Computed values

Calculations on SiSn (Cm) with DFT (r2SCAN) yield a volume of the conventional unit cell of 322.6 Å³ and a number of atoms in the cell of 12.
With DFT-PBE, we obtain for CoVO4 (Cmmm) a unit-cell volume (Z = 2) of 111.6 Å³.
Calculations on the Ba-Au-Zn compound Ba3Au3Zn2 (Cmcm) with DFT (r2SCAN) yield a conventional cell volume of 947.5 Å³ and a number of atoms in the cell of 32.
With r2SCAN+U, we obtain for the lithium iron oxide Li3Fe2O5 (P-1) a volume of the conventional unit cell (20 atoms) of 174.2 Å³.
With hybrid DFT (HSE06), we obtain for GdCd4O10B3 (Cm) a unit cell volume (36 atoms) of 435.2 Å³.
With r2SCAN+U, we obtain for the potassium sodium chromium fluoride KNa2CrF6 (P4mm) a volume of the unit cell of 138.1 Å³ and a number of atoms in the cell of 10.
With MACE-MPA-0+D3(BJ) (machine-learned potential), we obtain for In3Al2NP4 (Cm) a volume of the unit cell (Z = 2) of 417.1 Å³.
With MACE-MPA-0 (machine-learned potential), we obtain for the Li-Mg-Hg compound Li2MgHg (P4/mmm) a unit cell volume of 74.86 Å³, a number of formula units Z of 1 and a volume per atom of 18.72 Å³.
Calculations on HgCd2STe2 (Imm2) with DFT-PBEsol yield a conventional cell volume (12 atoms) of 371.2 Å³.
With PET-MAD-S 1.6 (machine-learned potential), we obtain for the Ba-La-Ag compound BaLa2Ag (P4mm) a unit-cell volume of 143.5 Å³ and a number of formula units Z of 1.
Calculations on CrB-type YGe (Cmcm) with PET-MAD-S 1.6 (machine-learned potential) yield a volume of the unit cell (8 atoms) of 182.9 Å³.
Calculations on the Ta-Zn-Ga-Al compound Ta2ZnGa2Al3 (P-4m2) with DFT (r2SCAN) yield a unit cell volume (Z = 1) of 123.4 Å³.
Calculations on LuSiH4Cl3 (R-3) with r2SCAN+rVV10 yield a conventional cell volume (hexagonal axes) of 1134 Å³ and a number of atoms in the cell of 54.
Calculations on the sodium lithium sulfide NaLiS (P4/nmm) with r2SCANh yield a cell volume V of 104.2 Å³, a number of atoms in the cell of 6 and a volume per atom of 17.37 Å³.
With PET-MAD-S 1.6+D3(BJ) (machine-learned potential), we obtain for AlIn2P2As (Cm) a unit cell volume of 291.5 Å³, a number of formula units Z of 2 and a volume per atom of 24.30 Å³.
Calculations on Ba2TiSnO6 (Fm-3m) with r2SCAN+rVV10 yield a unit cell volume (40 atoms) of 532.5 Å³.